Simulation summary

Q: What does MACE-MPA-0 (machine-learned potential) give for Ba5As2OTe (space group P4/mmm, #123)?
A: The lowest zone-center optical phonon frequency (negative if imaginary) is 29.86 cm⁻¹.

Q: What does PET-OMAD-S (machine-learned potential) give for Al2AsSb (space group P-4m2, #115) ((001)-plane biaxial strain: -2.4%)?
A: The lowest zone-center optical phonon frequency (negative if imaginary) is 73.51 cm⁻¹, the average lattice thermal conductivity at 300 K is 35.41 W/m·K, the phonon thermal conductivity κph in the plane normal to c at 300 K is 35.92 W/m·K, the c-axis phonon thermal conductivity κph at T = 300 K is 34.41 W/m·K and the Tr(κL)/3 at 300 K with zero isotopic mass variance is 35.98 W/m·K.

Q: What does r²SCAN give for InScAg2S4 (space group I-4, #82) ([001]–[100] shear strain: +1.2%)?
A: The lowest zone-center optical phonon frequency (negative if imaginary) is 31.80 cm⁻¹, the mean high-frequency relative permittivity is 6.001 and the n∞ (orientational average) is 2.450.

Q: What does r²SCAN give for Al2PSb (space group P3m1, #156) ((0001)-plane biaxial strain: +2%)?
A: The lowest zone-center optical phonon frequency (negative if imaginary) is 76.90 cm⁻¹.